{"formula": "In2PdYb", "sg": "No. 63", "xc": "r2SCAN meta-GGA", "interband ε2 (3 eV)": 11, "interband ε2 (5 eV)": 5.0}
{"formula": "Al2La4O9", "sg": "No. 14", "case": "hole self-trapping", "xc": "r2SCAN meta-GGA", "trapping energy [eV]": 0.65, "level above valence band [eV]": 1.91, "distortion energy [eV]": 1.26}